First-principles data

ordered AuIn$_{0.5}$Al$_{0.5}$SSe (C2), -1% equibiaxial strain in (010) by r2SCANh -> theoretical bandgap energy 2.54 eV
MoAg$_4$ (I4/mmm) by HSE06 -> theoretical bandgap energy 0.00 eV
CaFe3Si2 (P6/mmm) by HSE06 -> theoretical bandgap energy 0.00 eV
Ti3MoSi2 (P-3m1) by HSE06 -> theoretical bandgap energy 0.00 eV
chalcopyrite ZnSiAs2 (I-42d), at 1.5 GPa by HSE06 -> theoretical bandgap energy 1.76 eV; vs experimental value: ZnSiAs2 (chalcopyrite, I-42d) at ambient pressure: band gap 1.7 eV (298 K)
AmSe2Br2 (C2/m) by HSE06 -> theoretical bandgap energy 0.00 eV
C$_{12}$H$_{11}$BrO$_4$ (P$\bar{1}$) by HSE06 -> theoretical bandgap energy 2.77 eV
Mg$_6$MnO$_8$ (Fm$\bar{3}$m), uniaxial [001] strain of +0.5% by PBE0-1/3 -> theoretical bandgap energy 5.79 eV
NaBe$_2$AsH$_2$ (P2$_1$/m) by HSE06 -> theoretical bandgap energy 3.42 eV
silicon ditelluride (SiTe$_2$) (Ibam) by r2SCAN+D3(BJ) -> theoretical bandgap energy 0.41 eV
CaHfSiO$_5$ (C2/c) by HSE06 -> theoretical bandgap energy 6.75 eV
La3MnAlSe7 (P63) by HSE06 -> theoretical bandgap energy 2.82 eV
CaIrIn$_4$ (Pmma) by r2SCAN -> theoretical bandgap energy 0.00 eV
SbS (P-3m1) by HSE06 -> theoretical bandgap energy 0.00 eV
VCrAl (P3m1) by HSE06 -> theoretical bandgap energy 0.00 eV
Y$_3$GaSe$_6$ (Cmc2$_1$) by HSE06 -> theoretical bandgap energy 2.39 eV